{"compound": "Sc₂In₃YN₆", "space_group": "P3m1, no. 156", "method": "DFT (PBEsol)", "cell volume [Å³]": 148.6, "number of atoms in the cell": 12}
{"compound": "YTaO₄", "space_group": "P2₁, no. 4", "method": "PET-MAD-S 1.6+D3(BJ) (machine-learned potential)", "unit cell volume [Å³]": 141.3, "number of formula units Z": 2, "volume per atom [Å³]": 11.78}
{"compound": "KPb₂Cl₅", "space_group": "P2₁/c, no. 14", "method": "DFT (PBEsol)", "remark": "it relaxed far from the starting structure", "cell volume V [Å³]": 857.9, "number of formula units Z": 4, "volume per atom [Å³]": 26.81}
{"compound": "AlB3P4", "space_group": "Cm", "method": "AM05", "unit-cell volume (16 atoms) [Å³]": 219.4}
{"compound": "Ca₂BC₂N₂(CN)", "space_group": "Cm, no. 8", "method": "r2SCAN+rVV10", "unit-cell volume (Z = 2) [Å³]": 263.0}
{"compound": "MoSn₃S₅Se₃", "space_group": "Cm, no. 8", "method": "DFT (PBEsol)", "unit cell volume (24 atoms) [Å³]": 574.4}
{"compound": "BaLaNbVO6", "space_group": "P-421m", "method": "r2SCAN meta-GGA", "unit cell volume [Å³]": 259.6, "number of atoms in the cell": 20}
{"compound": "NO2F", "space_group": "C2/c", "method": "r2SCAN+rVV10", "volume of the conventional unit cell (Z = 4) [Å³]": 202.6}
{"compound": "CsRbAu₂Br₂F₄", "space_group": "Cm, no. 8", "method": "DFT (PBEsol)", "unit cell volume [Å³]": 547.6, "number of formula units Z": 2}
{"compound": "KNaTaNbS6", "space_group": "P1", "method": "DFT (PBEsol)", "volume of the conventional unit cell [Å³]": 221.3, "number of atoms in the cell": 10}
{"compound": "La₃SbO₃", "space_group": "C2/m, no. 12", "method": "MACE-MPA-0+D3(BJ) (machine-learned potential)", "unit cell volume [Å³]": 601.3, "number of formula units Z": 4, "volume per atom [Å³]": 21.48}
{"compound": "LaIr₂Ga₃", "space_group": "Cmcm, no. 63", "method": "r2SCAN meta-GGA", "unit cell volume [Å³]": 438.7, "number of formula units Z": 4}
{"compound": "TaTi₂Mo₉", "space_group": "Immm, no. 71", "method": "HSE06 hybrid DFT", "unit-cell volume [Å³]": 374.0, "number of atoms in the cell": 24, "volume per atom [Å³]": 15.58}
{"compound": "VCu₆In", "space_group": "P4/mmm, no. 123", "method": "DFT (PBEsol)", "remark": "not the ground state", "unit cell volume (Z = 1) [Å³]": 102.7}
{"compound": "Li₂Sr₂AgAsTe₂", "space_group": "P6₃/mmc, no. 194", "method": "r2SCAN+rVV10", "unit cell volume [Å³]": 428.0, "number of atoms in the cell": 16}
{"compound": "BaCaTe4", "space_group": "P4/nbm", "method": "HSE06 hybrid DFT", "unit cell volume [Å³]": 419.9, "number of formula units Z": 2}
{"compound": "Bi₃Te₄", "space_group": "R3̄m, no. 166", "method": "r2SCAN+D4", "unit cell volume (hexagonal axes) [Å³]": 731.0, "number of formula units Z": 3, "volume per atom [Å³]": 34.81}
{"compound": "YSc₄N₅", "space_group": "Immm, no. 71", "method": "DFT (PBE)", "unit cell volume [Å³]": 243.2, "number of atoms in the cell": 20}
{"compound": "MoGaOF₂", "space_group": "P4/mmm, no. 123", "method": "DFT (PBEsol)", "remark": "doubtful", "conventional cell volume [Å³]": 68.02, "number of atoms in the cell": 5}
{"compound": "ordered Ba₀.₅Sr₀.₂₅Ca₀.₂₅TiO₃", "space_group": "I4mm, no. 107", "method": "rigid-ion Morse (force field)", "remark": "doubtful", "unit cell volume [Å³]": 491.4, "number of atoms in the cell": 40, "volume per atom [Å³]": 12.28}
{"compound": "HfTa₂C₃", "space_group": "P3̄m1, no. 164", "method": "r2SCAN meta-GGA", "cell volume V (6 atoms) [Å³]": 69.09}
{"compound": "Ti₂Cr₂C₃", "space_group": "R3̄m, no. 166", "method": "r2SCAN meta-GGA", "cell volume (hexagonal axes, Z = 3) [Å³]": 221.1}
{"compound": "Ge₂ZrNbO₆", "space_group": "Pmm2, no. 25", "method": "DFT (PBEsol)", "unit cell volume [Å³]": 134.2, "number of formula units Z": 1, "volume per atom [Å³]": 13.42}
{"compound": "LiFeGeO4", "space_group": "Imma", "method": "HSE06 hybrid DFT", "cell volume (Z = 4) [Å³]": 283.4}
{"compound": "PrFeSi", "space_group": "P4/nmm, no. 129", "method": "SevenNet-0 (machine-learned potential)", "unit-cell volume (6 atoms) [Å³]": 118.3}
{"compound": "PdSn", "space_group": "Pnma, no. 62", "method": "r2SCAN meta-GGA", "unit cell volume [Å³]": 155.6, "number of atoms in the cell": 8}
{"compound": "HfZr₄", "space_group": "Immm, no. 71", "method": "HSE06 hybrid DFT", "unit cell volume [Å³]": 230.3, "number of formula units Z": 2}
{"compound": "Ni₆Cu₂SnPb₁₁", "space_group": "Pm, no. 6", "method": "r2SCAN meta-GGA", "cell volume V [Å³]": 429.7, "number of atoms in the cell": 20}
{"compound": "Au₃In₂Ga", "space_group": "C2/c, no. 15", "method": "r2SCAN meta-GGA", "volume of the conventional unit cell (Z = 4) [Å³]": 504.5}
{"compound": "CaC6", "space_group": "Pm-3m", "method": "MS2", "volume of the unit cell [Å³]": 62.58, "number of formula units Z": 1}
{"compound": "MnFeSc₂O₆", "space_group": "P2₁/m, no. 11", "method": "r2SCAN+U", "cell volume [Å³]": 221.8, "number of formula units Z": 2}
{"compound": "RbK2CmV2O8", "space_group": "P-3m1", "method": "r2SCAN meta-GGA", "unit-cell volume [Å³]": 241.4, "number of atoms in the cell": 14}